First-principles data

When CaZn2SiAs (I4mm) is calculated with r2SCAN+rVV10, the conventional cell volume (Z = 2) is 189.3 Å³.

When Co₂Pt₂SiGe (P6̄m2) is calculated with DFT (PBEsol), the conventional cell volume (6 atoms) is 77.92 Å³ and the volume per atom is 12.99 Å³.

We ran DFT (PBEsol) on ZrMoSi₄ (Cmme) and found that its volume of the unit cell (Z = 4) is 353.9 Å³.

When InAlSbAs (P3m1) is calculated with HSE06 hybrid DFT, the cell volume V (4 atoms) is 115.3 Å³.

When SnHgSe₂ (R3̄m) is calculated with MACE-MPA-0 (machine-learned potential), the unit-cell volume (hexagonal axes, Z = 3) is 310.8 Å³.

When HfSiC₂ (P3m1) is calculated with DFT (PBE), the conventional cell volume (Z = 3) is 159.1 Å³.

When w-InN is calculated with PET-MAD-S 1.6+D3(BJ) (machine-learned potential), the unit cell volume (Z = 2) is 61.61 Å³.

When IrNi3Si2 (P-3m1) is calculated with DFT (PBE), the cell volume V (6 atoms) is 70.03 Å³.

When K₃GeTe₃ (C2/c) is calculated with r2SCAN+rVV10, the unit-cell volume (Z = 8) is 2060 Å³.

When BeMnO2 (I-42d) is calculated with HSE06 hybrid DFT (remark: not the ground state), the cell volume is 153.7 Å³ and the number of atoms in the cell is 16.

We ran DFT (PBEsol) on ZnSnO3 (R-3c) and found that its conventional cell volume (hexagonal axes) is 344.7 Å³, its number of formula units Z is 6 and its volume per atom is 11.49 Å³.

When wurtzite AlP (P63mc) is calculated with r2SCAN meta-GGA, the unit-cell volume (Z = 2) is 82.25 Å³.

When Lu2CBi (P63/mmc) is calculated with r2SCAN+rVV10, the volume of the conventional unit cell (8 atoms) is 165.0 Å³.

When ScNi3BeGa (R3m) is calculated with r2SCAN meta-GGA, the volume of the conventional unit cell (hexagonal axes, Z = 3) is 217.1 Å³.

When NaAgCdGeSe₄ (I4̄) is calculated with r2SCAN meta-GGA, the unit cell volume (16 atoms) is 439.1 Å³ and the volume per atom is 27.45 Å³.

We ran r2SCAN+rVV10 on CsNaPdP₂ (Cmcm) and found that its conventional cell volume is 496.8 Å³, its number of formula units Z is 4 and its volume per atom is 24.84 Å³.

When rock-salt MgSe (Fm3̄m) is calculated with PET-MAD-S 1.6 (machine-learned potential), the cell volume V is 164.3 Å³ and the number of atoms in the cell is 8.

We ran DFT (PBEsol) on Ba₂MgS₃ (P3̄m1) and found that its cell volume V (Z = 1) is 158.5 Å³ and its volume per atom is 26.42 Å³.

When KCuH₃ (I4/mcm) is calculated with r2SCAN meta-GGA, the unit cell volume (20 atoms) is 233.4 Å³.

We ran r2SCAN meta-GGA on Ti₃Sn₇O₂₀ (Cmmm) and found that its unit cell volume is 695.4 Å³ and its number of atoms in the cell is 60.

When NaHfRuH₆ (R3) is calculated with r2SCAN meta-GGA, the cell volume V (hexagonal axes) is 225.4 Å³ and the number of atoms in the cell is 27.

We ran r2SCAN+rVV10 on TlGdMnS3 (Cmcm) and found that its volume of the conventional unit cell is 594.0 Å³ and its number of atoms in the cell is 24.

We ran HISS on TaW₂MoSi₈ (Cmmm) and found that its cell volume V is 322.0 Å³, its number of atoms in the cell is 24 and its volume per atom is 13.41 Å³.

When hcp Ti is calculated with revPBE, the unit cell volume is 35.57 Å³ and the number of atoms in the cell is 2.

When TaNi₃ (P6₃/mmc) is calculated with EAM (force field), the unit cell volume (8 atoms) is 95.07 Å³ and the volume per atom is 11.88 Å³.

We ran PET-MAD-S 1.6+D3(BJ) (machine-learned potential) on La₂YF₃Br₆ (C2/m) (remark: doubtful: it relaxed to a cell whose proportions differ from the given one's by over 8%) and found that its cell volume V (Z = 2) is 696.1 Å³ and its volume per atom is 29.00 Å³.

We ran r2SCAN meta-GGA on Si₃Sb₄ (P6₃/m) and found that its conventional cell volume is 453.0 Å³ and its number of formula units Z is 2.

When L12 TiPt₃ is calculated with rev-vdW-DF2, the unit cell volume is 60.58 Å³ and the number of atoms in the cell is 4.

We ran r2SCAN meta-GGA on Pd7SbTe2 (I4/mmm) and found that its unit-cell volume is 370.8 Å³ and its number of formula units Z is 2.

When ZnAl2O4 spinel (Fd-3m) is calculated with PBE+D3, the cell volume (56 atoms) is 534.8 Å³.

We ran DFT (PBE) on SrPbTi₂O₆ (Fm3̄m) and found that its unit cell volume (Z = 4) is 495.3 Å³ and its volume per atom is 12.38 Å³.

When BaPd₃Te₂ (C2/m) is calculated with r2SCAN meta-GGA, the conventional cell volume is 587.0 Å³ and the number of atoms in the cell is 24.